Simulation summary

trigonal RbCsPdC$_{2}$ (space group P3m1) was studied in PET-OMAD-S (machine-learned potential), where its unit-cell volume equals 135.2 Å³ and its number of atoms in the cell equals 5.
Within WC, orthorhombic In$_{3}$AlPSb$_{3}$ (space group Amm2) is found to have a unit-cell volume of 498.7 Å³ and a number of atoms in the cell of 16.
Within HSE06, cubic ScIrNiIn (space group F$\bar{4}$3m) is found to have a unit-cell volume of 256.0 Å³ and a number of formula units Z of 4.
monoclinic Al$_{5}$InP$_{4}$As$_{2}$ (space group Cm) was studied in PBE, where its unit-cell volume equals 544.0 Å³ and its number of atoms in the cell equals 24.
monoclinic La$_{2}$TaNbO$_{8}$ (space group C2) was studied in r²SCAN, where its unit-cell volume equals 332.4 Å³ and its number of formula units Z equals 2.
Ti2Rh6B (space group Fm-3m) was studied in vdW-DF3-opt1, where its unit-cell volume equals 478.6 Å³ and its number of formula units Z equals 4.
tetragonal CaLaNiO$_{4}$ (space group I4mm) was studied in r²SCAN+U, where its unit-cell volume (Z = 2) equals 173.3 Å³.
monoclinic Na$_{2}$Al$_{2}$O(BO$_{3}$)$_{2}$ (space group Cc) was studied in r²SCAN, where its unit-cell volume equals 599.6 Å³ and its number of atoms in the cell equals 52.